PtCoW2 (Pmmm) by MACE-MPA-0 (machine-learned potential) -> cell volume (Z = 1) 57.48 Å³, volume per atom 14.37 Å³
Ag2Mn3Ir (Pm) by CHGNet 0.3.0 (machine-learned potential) (remark: doubtful) -> cell volume (6 atoms) 91.93 Å³
La3N2Se (C2/m) by DFT-r2SCAN -> cell volume 258.0 Å³, number of atoms in the cell 12
WO3 (Pbcm) by WC -> cell volume 222.5 Å³, number of formula units Z 4
BeMo4B3 (I4/mcm) by DFT-PBE -> cell volume (32 atoms) 348.8 Å³
Ba2NaO6At (Fm-3m) by PET-MAD-S 1.6+D3(BJ) (machine-learned potential) -> cell volume (Z = 4) 602.3 Å³, volume per atom 15.06 Å³
AgCuSn (P-6m2) by r²SCAN+D3(BJ) -> cell volume (3 atoms) 53.60 Å³
CuO (P3m1) by vdW-DF-cx -> cell volume (12 atoms) 135.2 Å³
Hg5Ac2 (Cmcm) by DFT-r2SCAN -> cell volume (Z = 4) 793.5 Å³
Mn3Co (Immm) by DFT-r2SCAN -> cell volume (8 atoms) 103.4 Å³
DyCsO2 (R-3m) by DFT-PBEsol -> cell volume (hexagonal axes, Z = 3) 216.6 Å³, volume per atom 18.05 Å³
D022 Al3Nb by SevenNet-0 (machine-learned potential) -> cell volume (8 atoms) 128.5 Å³, volume per atom 16.06 Å³
BeSrF4 (Pna2_1) by DFT-r2SCAN -> cell volume 291.6 Å³, number of atoms in the cell 24, volume per atom 12.15 Å³
D022 Al3Ta by DFT-r2SCAN -> cell volume (8 atoms) 125.0 Å³
Bi3Pd3Y (P3m1) by r²SCAN+rVV10 -> cell volume (77 atoms) 1799 Å³, volume per atom 23.36 Å³
Ag3Ca2 (Immm) by r²SCAN+rVV10 -> cell volume 237.7 Å³, number of formula units Z 2